Computed values

| formula | space group | method | result |
|---|---|---|---|
| tetragonal Cu5ZnP | P4/mmm | r2SCAN | ε″ (interband, 3 eV) 9.7; ε″ (interband, 5 eV) 6.5 |
| Y3AuO | Cmcm | r2SCAN | ε″ (interband, 3 eV) 5.7; ε″ (interband, 5 eV) 5.3 |
| Ti4SbAsN2 | P-6m2 | r2SCAN | ε″ (interband, 0.5 eV) 49; ε″ (interband, 0.75 eV) 38; ε″ (interband, 1 eV) 42; ε″ (interband, 1.25 eV) 40; ε″ (interband, 1.5 eV) 28; ε″ (interband, 2 eV) 21 |
| orthorhombic ScTi2N | Cmmm | r2SCAN | ε″ (interband, 3 eV) 8.7; ε″ (interband, 5 eV) 8.7 |
| tetragonal BaIrAl6 | P4/mmm | r2SCAN | ε″ (interband, 0.5 eV) 67; ε″ (interband, 0.75 eV) 48; ε″ (interband, 1 eV) 34; ε″ (interband, 1.25 eV) 23; ε″ (interband, 1.5 eV) 17; ε″ (interband, 2 eV) 13 |
| Y2RhAs | Amm2 | r2SCAN | ε″ (interband, 0.5 eV) 31; ε″ (interband, 0.75 eV) 37; ε″ (interband, 1 eV) 30; ε″ (interband, 1.25 eV) 26; ε″ (interband, 1.5 eV) 17; ε″ (interband, 2 eV) 16 |
| orthorhombic LaRu2GeN | Cmcm | r2SCAN | ε″ (interband, 0.5 eV) 42; ε″ (interband, 0.75 eV) 36; ε″ (interband, 1 eV) 33; ε″ (interband, 1.25 eV) 28; ε″ (interband, 1.5 eV) 26; ε″ (interband, 2 eV) 22 |
| tetragonal La2PdAl7 | I41md | r2SCAN | ε″ (interband, 0.5 eV) 77; ε″ (interband, 0.75 eV) 51; ε″ (interband, 1 eV) 44; ε″ (interband, 1.25 eV) 35; ε″ (interband, 1.5 eV) 32; ε″ (interband, 2 eV) 26 |
| tetragonal TaVMo2 | P4/mmm | r2SCAN | ε″ (interband, 3 eV) 22; ε″ (interband, 5 eV) 17 |
| Sr2Pd3Zn5 | Ibam | r2SCAN | ε″ (interband, 0.5 eV) 70; ε″ (interband, 0.75 eV) 47; ε″ (interband, 1 eV) 36; ε″ (interband, 1.25 eV) 30; ε″ (interband, 1.5 eV) 24; ε″ (interband, 2 eV) 12 |
| orthorhombic YAlC | Cmcm | r2SCAN+rVV10 | ε″ (interband, 3 eV) 13; ε″ (interband, 5 eV) 7.7 |
| tetragonal Mg2Ir2In | P4/mbm | r2SCAN | ε″ (interband, 3 eV) 15; ε″ (interband, 5 eV) 8.0 |
| hexagonal Hf4BiSbAs2 | P-6m2 | r2SCAN | ε″ (interband, 0.5 eV) 57; ε″ (interband, 0.75 eV) 41; ε″ (interband, 1 eV) 33; ε″ (interband, 1.25 eV) 29; ε″ (interband, 1.5 eV) 22; ε″ (interband, 2 eV) 15 |
| cubic V6CoAl | Pm-3 | r2SCAN | ε″ (interband, 3 eV) 16; ε″ (interband, 5 eV) 9.4 |
| tetragonal RuAu2Zn5 | I4/mmm | r2SCAN | ε″ (interband, 3 eV) 17; ε″ (interband, 5 eV) 8.4 |
| rhombohedral Zr3N2 | R-3c | r2SCAN | ε″ (interband, 3 eV) 9.7; ε″ (interband, 5 eV) 9.2 |
| tetragonal Ba2In | I4/mmm | r2SCAN | ε″ (interband, 3 eV) 5.3; ε″ (interband, 5 eV) 2.6 |
| orthorhombic Ca2Ag5Zn | Cmcm | r2SCAN | ε″ (interband, 3 eV) 2.6; ε″ (interband, 5 eV) 3.8 |
| cubic CaMg7 | Fm-3m | r2SCAN | ε″ (interband, 3 eV) 2.9; ε″ (interband, 5 eV) 1.0 |
| tetragonal VFe6Co | P4/mmm | r2SCAN | ε″ (interband, 0.5 eV) 64; ε″ (interband, 0.75 eV) 45; ε″ (interband, 1 eV) 29; ε″ (interband, 1.25 eV) 30; ε″ (interband, 1.5 eV) 31; ε″ (interband, 2 eV) 29 |
| MgCu2Ag | Pmmn | r2SCAN | ε″ (interband, 0.5 eV) 46; ε″ (interband, 0.75 eV) 32; ε″ (interband, 1 eV) 35; ε″ (interband, 1.25 eV) 22; ε″ (interband, 1.5 eV) 14; ε″ (interband, 2 eV) 4.5 |
| monoclinic La2PtZnIn | P21/m | r2SCAN | ε″ (interband, 0.5 eV) 62; ε″ (interband, 0.75 eV) 49; ε″ (interband, 1 eV) 34; ε″ (interband, 1.25 eV) 32; ε″ (interband, 1.5 eV) 25; ε″ (interband, 2 eV) 18 |
| monoclinic Mg3Rh2Ga4 | C2/m | r2SCAN | ε″ (interband, 3 eV) 12; ε″ (interband, 5 eV) 8.1 |
| Mg2Pd8Bi | C2/m | r2SCAN | ε″ (interband, 0.5 eV) 95; ε″ (interband, 0.75 eV) 57; ε″ (interband, 1 eV) 41; ε″ (interband, 1.25 eV) 29; ε″ (interband, 1.5 eV) 25; ε″ (interband, 2 eV) 18 |